compound, space group, method, result
SnPbSe4O12, P-1, DFT-PBEsol, volume of the conventional unit cell (Z = 1) 282.0 Å³; volume per atom 15.67 Å³
Ag2Au8Ge, P4/mmm, DFT-r2SCAN, volume of the conventional unit cell (11 atoms) 197.8 Å³
Mg4CdZnO6, Pm, SevenNet-l3i5 (machine-learned potential), volume of the conventional unit cell (12 atoms) 190.6 Å³; volume per atom 15.89 Å³
Nb4CuP, P4/mcc, DFT-r2SCAN, volume of the conventional unit cell 190.1 Å³; number of atoms in the cell 12; volume per atom 15.84 Å³
defect chalcopyrite CdGa2Se4, -, DFT-PBEsol, volume of the conventional unit cell (14 atoms) 353.5 Å³; volume per atom 25.25 Å³
SnZnSe2, P6_3mc, rVV10, volume of the conventional unit cell (Z = 2) 222.1 Å³; volume per atom 27.76 Å³
Ba3BiO, Pm-3m, r²SCAN+rVV10, volume of the conventional unit cell 158.5 Å³; number of atoms in the cell 5
MgPd5P4, P4/mbm, r²SCAN+rVV10, volume of the conventional unit cell 307.8 Å³; number of formula units Z 2; volume per atom 15.39 Å³